Simulation summary

amorphous Ni61Au22P17
functional: r2SCAN meta-GGA
remark: a learned potential made the glass; the alloy has partly unmixed
N(E$_{F}$): 0.62 per eV per atom
bare band specific-heat coefficient γ$_{b}$: 1.8 ×10⁻⁴ k_B/K per atom

Ba$_{2}$Pd$_{2}$Al in Fdd2, #43
functional: r2SCAN meta-GGA
E$_{hull}$: 32 meV per atom
E$_{coh}$: 3.78 eV per atom
N(E$_{F}$): 0.64 per eV per atom
bare linear specific-heat coefficient γ$_{b}$: 7.55 mJ/(mol K²)
density ρ: 6.25 g/cc

AgAl with Au on 2 of 10 Ag sites
functional: r2SCAN meta-GGA
remark: it fails the test of stability
relative volume change upon formation from the pure elements: -0.425 %
formation enthalpy: -0.0702 eV/atom
energy above the convex hull of competing phases: 0.089 eV/atom

Zr$_{8}$Ag in I4/mmm, #139
functional: r2SCAN meta-GGA
E$_{hull}$: 114 meV per atom
E$_{coh}$: 5.30 eV per atom
N(E$_{F}$): 1.55 per eV per atom
bare linear specific-heat coefficient γ$_{b}$: 32.94 mJ/(mol K²)
density ρ: 6.92 g/cc

ScCl in R-3m, #166
functional: r²SCAN+rVV10
E$_{hull}$: 0.0 meV per atom
E$_{coh}$: 4.50 eV per atom
N(E$_{F}$): 0.60 per eV per atom
bare linear specific-heat coefficient γ$_{b}$: 2.82 mJ/(mol K²)
density ρ: 2.91 g/cc

PdSn$_{2}$:Cu (2 Cu_Pd per 8 Pd sites)
functional: r2SCAN meta-GGA
relative volume change upon formation from the pure elements: -5.65 %
formation enthalpy: -0.3054 eV/atom
energy above the convex hull of competing phases: 0.0177 eV/atom

Ba$_{2}$Mn$_{3}$As$_{2}$O$_{2}$ in I4/mmm, #139
functional: r2SCAN meta-GGA
isochoric molar heat capacity at 50 K: 63.0 J/(mol K)
isochoric molar heat capacity at 100 K: 135.9 J/(mol K)
isochoric molar heat capacity at 200 K: 191.7 J/(mol K)
isochoric molar heat capacity at 298 K: 208.8 J/(mol K)
isochoric molar heat capacity at 600 K: 220.5 J/(mol K)
isochoric molar heat capacity at 1000 K: 223.2 J/(mol K)

VNiRu$_{2}$ in P4/mmm, #123
functional: r2SCAN meta-GGA
E$_{hull}$: 26 meV per atom
E$_{coh}$: 5.66 eV per atom
N(E$_{F}$): 0.90 per eV per atom
bare linear specific-heat coefficient γ$_{b}$: 8.44 mJ/(mol K²)
density ρ: 10.3 g/cc

a-Nb$_{2}$O$_{5}$–BaO–TeO$_{2}$ (19 mol% Nb$_{2}$O$_{5}$, 10.7 mol% BaO, 70.2 mol% TeO$_{2}$)
functional: r²SCAN+rVV10
remark: a learned potential made the glass
lattice vibrational entropy at room temperature: 2.79 k_B per atom
zero-point vibrational energy (ZPVE): 63.9 meV per atom

Er$_{4}$Rh$_{7}$Sb$_{6}$ in Im-3m, #229
functional: r2SCAN meta-GGA
remark: 4f levels left out
E$_{hull}$: 0.0 meV per atom
N(E$_{F}$): 0.46 per eV per atom
bare linear specific-heat coefficient γ$_{b}$: 18.4 mJ/(mol K²)
density ρ: 10.71 g/cc
heat of formation with spin-orbit effects included: -0.957 eV per atom

a-Te$_{66}$Ge$_{34}$
functional: r²SCAN+rVV10
remark: a learned potential made the glass
lattice vibrational entropy at room temperature: 5.69 k_B per atom
zero-point vibrational energy (ZPVE): 20.0 meV per atom

ZrTiN2 in P4/mmm
functional: r2SCAN meta-GGA
E$_{hull}$: 87 meV per atom
E$_{coh}$: 6.85 eV per atom
N(E$_{F}$): 0.41 per eV per atom
bare linear specific-heat coefficient γ$_{b}$: 3.88 mJ/(mol K²)
density ρ: 6.35 g/cc

Cs4Au3As in Pmm2
functional: r2SCAN meta-GGA
E$_{hull}$: 58 meV per atom
E$_{coh}$: 2.42 eV per atom
N(E$_{F}$): 0.11 per eV per atom
bare linear specific-heat coefficient γ$_{b}$: 2.00 mJ/(mol K²)
density ρ: 6.14 g/cc
heat of formation with spin-orbit effects included: -0.415 eV per atom

Z phase (TaCrN)
functional: PBEsol+DMFT
electronic specific-heat coefficient γ: 2.706 mJ/(mol K²)

VNiGa in F-43m, element: Ni
functional: r²SCAN, harmonic
ω$_{upper}$/ω$_{lower}$ of the lowest phonon gap (r2SCAN, 1 if none): 1.05
r2SCAN-calculated energy of zero-point motion: 41.3 meV per atom
vibrational entropy S$_{vib}$ at 298 K (r2SCAN): 77.7 J/(mol K)
nickel phonon band centre ω$_{av}$ (r2SCAN): 235 cm-1
mean force constant of Ni (r2SCAN): 207 N/m
r2SCAN rms vibrational amplitude of Ni per Cartesian direction at 0 K: 0.0375 angstrom

olivine nickel(III) phosphate (NiPO4)
functional: r²SCAN+U
isochoric molar heat capacity at 50 K: 9.6 J/(mol K)
isochoric molar heat capacity at 100 K: 36.0 J/(mol K)
isochoric molar heat capacity at 200 K: 76.2 J/(mol K)
isochoric molar heat capacity at 298 K: 100.2 J/(mol K)
isochoric molar heat capacity at 600 K: 131.4 J/(mol K)
isochoric molar heat capacity at 1000 K: 142.2 J/(mol K)

CaFeAl$_{9}$ in P6$_{3}$/mmc, #194
functional: r2SCAN meta-GGA
E$_{hull}$: 15 meV per atom
E$_{coh}$: 3.73 eV per atom
N(E$_{F}$): 0.29 per eV per atom
bare linear specific-heat coefficient γ$_{b}$: 7.6 mJ/(mol K²)
density ρ: 2.93 g/cc

HfCr$_{4}$Al in F-43m, #216
functional: r2SCAN meta-GGA
E$_{hull}$: 289 meV per atom
E$_{coh}$: 3.85 eV per atom
N(E$_{F}$): 1.05 per eV per atom
bare linear specific-heat coefficient γ$_{b}$: 14.94 mJ/(mol K²)
density ρ: 7.49 g/cc
heat of formation with spin-orbit effects included: 0.130 eV per atom

Sr$_{2}$Pd$_{9}$Al$_{16}$ in Immm, #71
functional: r2SCAN meta-GGA
E$_{hull}$: 3 meV per atom
E$_{coh}$: 4.37 eV per atom
N(E$_{F}$): 0.30 per eV per atom
bare linear specific-heat coefficient γ$_{b}$: 18.9 mJ/(mol K²)
density ρ: 5.67 g/cc

Ti$_{8}$GaSi$_{2}$ in C2/m, #12
functional: r2SCAN meta-GGA
E$_{hull}$: 74 meV per atom
E$_{coh}$: 4.95 eV per atom
N(E$_{F}$): 0.60 per eV per atom
bare linear specific-heat coefficient γ$_{b}$: 15.4 mJ/(mol K²)
density ρ: 4.77 g/cc

AgTa$_{4}$Se$_{6}$S$_{2}$ in C2/m, #12
functional: r²SCAN+rVV10
E$_{hull}$: 21 meV per atom
E$_{coh}$: 5.44 eV per atom
N(E$_{F}$): 0.34 per eV per atom
bare linear specific-heat coefficient γ$_{b}$: 10.5 mJ/(mol K²)
density ρ: 8.32 g/cc
heat of formation with spin-orbit effects included: -0.907 eV per atom

NbNi$_{3}$ in Fmmm, #69
functional: PET-OMAD-S (machine-learned potential)
mean linear expansion coefficient α at room temperature: 10.70 ×10⁻⁶ K⁻¹
thermodynamic Grüneisen parameter γ$_{th}$ at room temperature: 2.101
C$_{p}$ at room temperature: 94.52 J/(mol K)
entropy at 298.15 K: 113.92 J/(mol K)

Ti3Bi in Cmcm
functional: r2SCAN meta-GGA
E$_{hull}$: 26 meV per atom
E$_{coh}$: 4.25 eV per atom
N(E$_{F}$): 0.68 per eV per atom
bare linear specific-heat coefficient γ$_{b}$: 6.44 mJ/(mol K²)
density ρ: 7.80 g/cc
heat of formation with spin-orbit effects included: -0.131 eV per atom

CrCo8 in I4/mmm, +1.6% uniaxial strain along [100]
functional: PBEsol+DMFT
electronic specific-heat coefficient γ: 72.432 mJ/(mol K²)

Sc$_{2}$Co$_{2}$Si$_{2}$C in C2/m, #12
functional: r2SCAN meta-GGA
E$_{hull}$: 30 meV per atom
E$_{coh}$: 5.58 eV per atom
N(E$_{F}$): 0.56 per eV per atom
bare linear specific-heat coefficient γ$_{b}$: 9.17 mJ/(mol K²)
density ρ: 4.86 g/cc

Nb3SnB2 in P63/mmc
functional: r2SCAN meta-GGA
E$_{hull}$: 60 meV per atom
E$_{coh}$: 6.39 eV per atom
N(E$_{F}$): 0.29 per eV per atom
bare linear specific-heat coefficient γ$_{b}$: 4.14 mJ/(mol K²)
density ρ: 7.72 g/cc
heat of formation with spin-orbit effects included: -0.564 eV per atom

ScFe$_{6}$Al$_{6}$ in Immm, #71
functional: r2SCAN meta-GGA
E$_{hull}$: 0.0 meV per atom
E$_{coh}$: 4.46 eV per atom
N(E$_{F}$): 0.43 per eV per atom
bare linear specific-heat coefficient γ$_{b}$: 13.3 mJ/(mol K²)
density ρ: 5.04 g/cc

Mg$_{30}$CdZnO$_{32}$ in P4/mmm, #123
functional: r2SCAN meta-GGA
isochoric molar heat capacity at 50 K: 38 J/(mol K)
isochoric molar heat capacity at 100 K: 288 J/(mol K)
isochoric molar heat capacity at 200 K: 877 J/(mol K)
isochoric molar heat capacity at 298 K: 1190 J/(mol K)
isochoric molar heat capacity at 600 K: 1478 J/(mol K)
isochoric molar heat capacity at 1000 K: 1549 J/(mol K)

RhAu$_{2}$Zn in P4/mmm, #123
functional: r2SCAN meta-GGA
E$_{hull}$: 74 meV per atom
E$_{coh}$: 3.59 eV per atom
N(E$_{F}$): 0.51 per eV per atom
bare linear specific-heat coefficient γ$_{b}$: 4.80 mJ/(mol K²)
density ρ: 15.02 g/cc
heat of formation with spin-orbit effects included: -0.163 eV per atom

NaC$_{3}$H$_{2}$O$_{3}$N$_{3}$·H$_{2}$O in P-1, #2
functional: r²SCAN+rVV10
isochoric molar heat capacity at 50 K: 33 J/(mol K)
isochoric molar heat capacity at 100 K: 78 J/(mol K)
isochoric molar heat capacity at 200 K: 134 J/(mol K)
isochoric molar heat capacity at 298 K: 174 J/(mol K)
isochoric molar heat capacity at 600 K: 258 J/(mol K)
isochoric molar heat capacity at 1000 K: 309 J/(mol K)

η-Ti$_{4}$Ni$_{2}$N
functional: r2SCAN meta-GGA
E$_{hull}$: 0.0 meV per atom
E$_{coh}$: 5.58 eV per atom
N(E$_{F}$): 0.79 per eV per atom
bare linear specific-heat coefficient γ$_{b}$: 13.02 mJ/(mol K²)
density ρ: 6.02 g/cc

cristobalite-type BPO$_{4}$ in I-4, #82
functional: r2SCAN meta-GGA
entropy of lattice vibrations at 50 K: 2.4 J/(mol K)
entropy of lattice vibrations at 100 K: 10.8 J/(mol K)
entropy of lattice vibrations at 200 K: 35.4 J/(mol K)
entropy of lattice vibrations at 298 K: 60.6 J/(mol K)
entropy of lattice vibrations at 600 K: 130.2 J/(mol K)
entropy of lattice vibrations at 1000 K: 196.2 J/(mol K)